DFT results

formula & space group & functional & remark & result \\
\hline
Fe$_{2}$AsN & No. 123 & r2SCAN & - & unit cell volume 51.88 Å³; number of formula units Z 1 \\
GaAgSTe & No. 9 & BLYP & - & unit cell volume 456.0 Å³; number of formula units Z 4 \\
rock salt NbC & No. 225 & MACE-MPA-0 (machine-learned potential) & - & cell volume 91.26 Å³; number of atoms in the cell 8 \\
RhLaGe$_{3}$ & No. 107 & SevenNet-0 (machine-learned potential) & - & unit-cell volume (Z = 2) 203.0 Å³ \\
C15 Ni$_{2}$Sc & - & HSE06 & - & unit cell volume (24 atoms) 325.4 Å³ \\
Hg$_{2}$Ge$_{2}$P$_{3}$Sb & No. 5 & PET-MAD-S 1.6 (machine-learned potential) & - & cell volume V 390.8 Å³; number of formula units Z 2 \\
Ni$_{3}$Co$_{3}$Fe$_{2}$ & No. 47 & LDA & - & unit cell volume 81.39 Å³; number of formula units Z 1 \\
BaPbHfNbO6 & I-4m2 & MACE-MPA-0 (machine-learned potential) & - & volume of the unit cell 289.8 Å³; number of atoms in the cell 20 \\
K$_{2}$O & No. 166 & rev-vdW-DF2 & - & cell volume (hexagonal axes, Z = 6) 442.5 Å³ \\
Ag$_{2}$LaSrSi$_{2}$ & No. 51 & SevenNet-l3i5 (machine-learned potential) & doubtful: it relaxed to a cell whose proportions differ from the given one's by over 8% & volume of the unit cell 292.0 Å³; number of atoms in the cell 12 \\
SnNpTlBr$_{6}$ & No. 163 & r²SCAN+U & - & unit cell volume 707.6 Å³; number of formula units Z 2 \\
ZnHg$_{2}$SeTe$_{2}$ & No. 119 & PBE & - & unit cell volume 387.7 Å³; number of atoms in the cell 12 \\
Pb$_{3}$Sn$_{3}$Si$_{2}$ & No. 156 & PBEsol & - & cell volume (Z = 1) 261.4 Å³ \\
Ni$_{3}$Fe$_{4}$V & No. 71 & r2SCAN & - & unit cell volume 185.0 Å³; number of formula units Z 2; volume per atom 11.56 Å³ \\
Ga-III & No. 139 & OFR2 & - & cell volume (2 atoms) 34.84 Å³ \\
IrCa$_{2}$Sr$_{3}$ & No. 15 & r²SCAN+rVV10 & - & volume of the conventional unit cell (24 atoms) 1011 Å³ \\